Simulation summary

Gd2Os2GaB2 (space group C2/c) by PBE+U => volume of the unit cell (Z = 8) 917.8 Å³, volume per atom 16.39 Å³